{"compound": "tetragonal Sr2Pd3GeSb4", "space_group": "P-4m2", "method": "r²SCAN", "real part ε_1 of the complex permittivity for 633 nm light": 2.1, "imaginary part of the dielectric constant at a wavelength of 633 nm": 12}
{"compound": "α-BeI2", "space_group": "Ibam", "system": "I vacancy", "method": "r²SCAN+rVV10 with HSE06 band edges", "zero-phonon line for hole capture in charge state 0 [eV]": 2.41, "Franck–Condon shift for hole capture at charge 0 [eV]": 1.58, "average phonon energy ⟨ħω⟩ for hole trapping at a defect of charge 0 [meV]": 40, "lower-bound estimate of the Huang–Rhys parameter S for hole trapping in charge state 0": 39.8, "classical energy barrier for hole capture by multiphonon emission at charge 0 [eV]": 0.11, "emission peak energy for radiative hole capture in charge state 0 [eV]": 0.84}
{"compound": "monoclinic La5Sn2O12", "space_group": "C2/m", "method": "r²SCAN", "compression modulus [GPa]": 133}
{"compound": "monoclinic AgCuAlGaSe2Te2", "space_group": "C2", "system": "1 + 1 superlattice", "method": "r²SCAN", "formation energy per atom [eV per atom]": -0.49}
{"compound": "Fe6RhIr5", "space_group": "Cmmm", "method": "r²SCAN", "largest sphere-integrated spin magnetic moment [Bohr magnetons]": 3.37, "total energy of the lowest non-AM ordering minus that of the lowest AM ordering [meV per magnetic atom]": -110}
{"compound": "HfGe", "space_group": "Fm-3m", "method": "r²SCAN", "compression modulus [GPa]": 125}
{"compound": "orthorhombic MnNiAu", "space_group": "Cmcm", "method": "r²SCAN", "average Bader charge of Mn [e]": 0.85, "average Bader charge of Ni [e]": -0.09, "average Bader charge of Au [e]": -0.77}
{"compound": "orthorhombic neodymium(III) sulfide", "method": "HSE06+D3", "formation energy per atom [eV per atom]": -2.44, "expt.": "formation enthalpy -1125.5 kJ/mol (orthorhombic, 298 K)"}